| Formula | Symmetry | System | Functional | Remark | Vacuum work function [eV] |
|---|---|---|---|---|---|
| FeB-type CuLa | - | (210) surface | r²SCAN+rVV10 | - | 3.12 |
| CaPd3V4O12 | Im-3 | (211) surface, ending in O over CaV (out of CaPdV2), O, O and O | r²SCAN | - | 4.88 |
| Sc5Bi4Te | I4/m | (110) surface, 13.2 Å film | r²SCAN | - | 3.86 |
| Pd2ZrMg | P4/mmm | (110) surface, 4.5-Å-thick slab | HSEsol | doubtful | 3.74 |
| Fe4Pt2Pd2Ni | - | (100) film, about 11 Å thick (on the ordered crystal's own axes), with Mn for the outermost Pd | r²SCAN | - | 4.14 |
| AlPd4Ni | Cmmm | (010) surface, outermost layer 2 Pd, subsurface NiAl | r²SCAN | - | 4.75 |
| Zr3GeN | Cmcm | (100) surface, outermost layer Zr3GeN, subsurface Zr3GeN | r²SCAN | - | 3.23 |
| AgZrHf | I4mm | (100) surface, 8.0-Å-thick slab | LDA | - | 3.69 |
| D03 Mg3La | - | (100) surface, outermost layer 2 Mg, subsurface LaMg | r²SCAN | - | 3.36 |
| DyRh3B2 | P6/mmm | (10-10) surface, ending in DyRh over B | r²SCAN | - | 4.27 |
| Ga2Rh4La3Si2 | Immm | (100) surface, outermost layer Ga2Rh4La3Si2, subsurface Ga2Rh4La3Si2 | r²SCAN | - | 3.60 |
| CaP3 | P-1 | (100) surface, ending in half a plane of P over Ca | r²SCAN | - | 3.64 |